We ran a thermal average over PBEsol's bands (fitted to HSE06's) on ScAlCO (#186) and found that its valence-band conductivity effective mass based on HSE06 bands is 0.864 mₑ.